Simulation summary

Q: What does DFT-PBEsol give for Co3Ni4Sn4 (P3m1, trigonal)?
A: The volume of the conventional unit cell is 154.7 Å³ and the number of atoms in the cell is 11.